crystal & symmetry & functional & result \\
\hline
In$_{2}$GeTe & I-42d, No. 122 & r²SCAN & highest zone-centre vibrational wavenumber excluding the longitudinal-optical (LO) shift 243 cm⁻¹ \\
Sm$_{2}$MgSe$_{4}$ (samarium magnesium selenide) & Fd-3m, No. 227 & r²SCAN & highest zone-centre vibrational wavenumber excluding the longitudinal-optical (LO) shift 240 cm⁻¹; fraction of the total IR intensity in the strongest line 49 %; IR intensity of the strongest mode 1103 km/mol per formula unit; summed intensity of all IR-active modes per unit volume 11.00 km/mol per Å³ \\